Crystal & Symmetry & Functional & Ge 4p PDOS per atom integrated over occupied states & Occupied Ge 4p band center relative to the Fermi level [eV] \\
\hline
Au₂Pt₂Sr₃Ge₄ & #71 & r2SCAN & 3.3 & -3.17 \\